Computed values

(001)-oriented orthorhombic dicalcium silicide surface, terminated by Ca over Si, from the bulk band edges by HSE06 hybrid DFT → E$_{vac}$ − E$_{CBM}$ 1.95 eV
(0001)-oriented rhombohedral K$_{2}$LiAlH$_{6}$ surface [R-3m, rhombohedral], terminated by half a layer of Li over KH$_{3}$, from the bulk band edges by HSE06 hybrid DFT → E$_{vac}$ − E$_{CBM}$ -0.49 eV